Calculated properties

BaSc₂Si₃O₁₀ in P2₁/m, monoclinic, Mg(Sc) defect, in the growth that favours it most | r²SCAN with HSE06 band edges | defect formation energy at the valence band maximum (q = +1): 1.49 eV | defect formation energy at the valence band maximum (q = 0): 1.85 eV | defect formation energy at the valence band maximum (q = -1): 3.08 eV
Hf3TiC2N2 in P-6m2 | DFT (r2SCAN) | near-Fermi-level density of states (DOS, window half-width ≈ 0.2 eV): 0.280 states/eV per atom
Sr2ScPd4Ga3 in P-4m2 | DFT (r2SCAN) | modulus of elasticity in shear: 21.0 GPa | Young's modulus E: 57.8 GPa | Poisson ratio (ν): 0.38 | calculated density: 6.90 g/cc | bulk modulus under hydrostatic loading: 78.3 GPa | universal anisotropy factor AU: 0.61
C in R-3m, electrons | r²SCAN with spin–orbit coupling (remark: The undoped crystal's own electrons and holes change the coefficient by 10 μV/K or more up to 10²⁰ per cm³ at 300 K, up to 10²⁰ at 600 K and up to 10²⁰ at 900 K, and the second set's often at heavier doping and lower temperature too. Those values hang on the overlap, and on giving electrons and holes the same relaxation time. r2SCAN can close a real gap. HSE06 gives these bands no gap) | maximum PF/τ at room temperature: 7.8 ×10¹⁰ W/(m K² s) | maximum PF/τ at 600 K: 13 ×10¹⁰ W/(m K² s) | maximum PF/τ at 900 K: 25 ×10¹⁰ W/(m K² s)
Rh₄Cu₃Ag₂ in Imm2, orthorhombic | DFT (r2SCAN) | average distance from Ag to its 12 nearest neighbors: 2.729 Å
ZrMnGe in Pnma, (010) surface, 5.6 Å film | DFT (PBEsol) | vacuum work function: 4.09 eV
cubic In₂O₃, F(O)-V(In) complex | PBE0 (remark: the host may rearrange around F_O–v_In(+2); the host may rearrange around v_In(+1)) | Eb for F(O)[+] + V(In)[+] → (F(O)-V(In))[2+] (isolated defects minus complex): 0.60 eV
Au₃Ag₂Sn₃ (101̄1) surface in P6₃/mcm, hexagonal, 11.2 Å film | DFT (PBEsol) | vacuum work function: 4.46 eV
K₂CaSn₂S₄ in C2/m, monoclinic | r²SCAN+rVV10 | electric field gradient (EFG) Vzz at potassium nuclei: 2.28 ×10²¹ V/m² | quadrupole asymmetry parameter for potassium: 0.82 | size of the K NMR quadrupolar coupling CQ: 3.33 MHz | highest zero-field quadrupole resonance frequency of the K nuclei: 1.84 MHz | electric field gradient (EFG) Vzz at calcium nuclei: 0.99 ×10²¹ V/m² | quadrupole asymmetry parameter for calcium: 0.02
ilmenite-type ZnTiO₃, Hᵢ defect | DD-RSH-CAM | ZPL position for hole capture by a center of charge 0: 4.49 eV | lattice relaxation energy for hole capture by the 0 charge state: 1.12 eV | ⟨ħω⟩ (h⁺ capture, initial q = 0): 81 meV | lower bound on the HR factor for hole capture at charge 0: 14.0 | classical hole capture barrier (q = 0): 2.53 eV | emission maximum assuming radiative hole capture by a center of charge 0: 3.37 eV
AuAlSn in P4/nmm, tetragonal | DFT (r2SCAN) | width of the hyperbolic region: 0.00 eV | mean imaginary part of the interband dielectric function from 800 to 2500 nm: 40
PrAsO₃ (101) surface in P2₁/c, monoclinic | band alignment in G0W0 (on r²SCAN's bands) (remark: 4f levels left out) | ionisation energy of the most stable surface (G₀W₀): 7.49 eV | electron affinity χ of the lowest-energy surface from G_0W_0: 2.35 eV
K₃RbGe₂As₄ in Cm, monoclinic, +2% uniaxial strain along [100] | DFT (r2SCAN) (remark: doubtful) | static dielectric constant κ: 10.7
Hf₃Ge₂ in P4/mbm, tetragonal | revPBE | formation energy per atom: -0.66 eV atom⁻¹
Pd₂B in Pnnm, orthorhombic | DFT (PBEsol) | near-Fermi-level density of states (DOS, window half-width ≈ 0.4 eV): 0.265 states/eV per atom | VRH shear modulus G: 49.72 GPa | Young's modulus (Voigt–Reuss–Hill average): 137.8 GPa | νH: 0.385 | polycrystalline P-wave velocity: 5.169 km s⁻¹ | vt (polycrystal): 2.232 km s⁻¹
Ti3TaC in C2/m | DFT (r2SCAN) | Ti–C nearest-neighbor distance: 2.08 Å | Ti–Ta nearest-neighbor distance: 2.83 Å
amorphous (SnO₂)₀.₅₄₅(Al₂O₃)₀.₂₁₂(ZnO)₀.₂₄₂ | r²SCAN with HSE06's shift (remark: a learned potential made the glass) | RI at 633 nm: 1.936
SrMg8Al4 in I4/mmm | DFT (r2SCAN) | formation energy per atom: -0.08 eV atom⁻¹
In2UBr2Cl4 in C2/m | r²SCAN+U shifted to the HSE06 gap | long-wavelength refractive index: 1.90 | high-frequency dielectric constant ε∞: 3.60 | real part of the complex refractive index at 589 nm: 1.96 | optical birefringence (λ → ∞): 0.101 | 589 nm birefringence: 0.124 | Abbe number Vd: 20
ZrIr₃B₄ in P6₃/m, hexagonal | DFT (r2SCAN) | calculated energy gap: 0.00 eV
LiBi₃O₆ in P2₁/c, monoclinic | r²SCANh | formation energy per atom: -1.24 eV atom⁻¹
SrSb2 in P21/m | r²SCAN+rVV10 | modulus of elasticity in shear: 21.1 GPa | Young's modulus E: 53.1 GPa | Poisson ratio (ν): 0.26 | calculated density: 5.76 g/cc | bulk modulus under hydrostatic loading: 34.4 GPa | universal anisotropy factor AU: 1.4
ThMo6Se2S6 in P-1 | DFT (r2SCAN) | atomic volume: 19.0 Å³ per atom
Au on α-Ga2O3(0001) | r²SCAN with HSE06 band edges (remark: this method failed its lab check) | Schottky barrier to the conduction band: 2.82 eV | Schottky barrier to the valence band: 1.81 eV; vs expt.: Au on Ga2O3 (β): Schottky barrier for electrons 1.97 eV (single crystal, (010) face, 300 K, inhomogeneous barrier, C-V)
InGaAlP₃ in I4mm, tetragonal | PET-MAD-S 1.6 (machine-learned potential) | compression modulus: 81 GPa
SrScZn₄ in P6/mmm, hexagonal | DFT (r2SCAN) | elastic constant C11: 143 GPa | elastic constant C12: 39.5 GPa | elastic constant C13: 16.7 GPa | elastic constant C33: 103 GPa | elastic constant C44: 21.2 GPa
CrPt₉Zn₂ in P4/mmm, tetragonal | DFT (r2SCAN) | Cr 3d orbital occupancy per atom: 4.9 | centroid of the occupied Cr 3d PDOS (EF = 0): -2.22 eV | Pt 5d orbital occupancy per atom: 9.0 | centroid of the occupied Pt 5d PDOS (EF = 0): -3.49 eV | Zn 3d orbital occupancy per atom: 10 | centroid of the occupied Zn 3d PDOS (EF = 0): -7.16 eV
MgPdGa₆ in C2/m, monoclinic | DFT (r2SCAN) | Pd 4d orbital occupancy per atom: 9.3 | centroid of the occupied Pd 4d PDOS (EF = 0): -3.87 eV | Ga 4s orbital occupancy per atom: 1.2 | centroid of the occupied Ga 4s PDOS (EF = 0): -6.05 eV | Ga 4p orbital occupancy per atom: 2.1 | centroid of the occupied Ga 4p PDOS (EF = 0): -3.87 eV
Sc₅Te₆ in C2/m, monoclinic | r²SCAN+rVV10 | formation energy per atom: -1.41 eV atom⁻¹
TaSn₂ (001) surface in Fddd, orthorhombic | DFT (PBEsol) | vacuum work function: 4.30 eV
Pb3Bi2Se6 in R-3m | hybrid DFT (HSE06) | calculated smallest direct gap: 0.87 eV | calculated band gap including spin-orbit coupling: 0.27 eV | calculated direct band gap with SOC: 0.27 eV
BaCa₄Te₅ in C2/m, monoclinic | r²SCAN+rVV10 | rms displacement of Te along the a axis at 298 K: 0.103 Å | rms displacement of Te along the b axis at 298 K: 0.104 Å | Te c-axis RMS displacement at 298 K: 0.103 Å